compound  space group  functional  ΔEf [eV atom⁻¹]
La5CuAg4  P4/mmm  DFT (r2SCAN)  -0.23
CaMgCu₂Si₂  P-3m1, no. 164  DFT (r2SCAN)  -0.32
Ba₆Mg₁₉In₄  P1, no. 1  DFT (r2SCAN)  -0.20
Sr3Zn3Al2  Cmcm  DFT (r2SCAN)  -0.25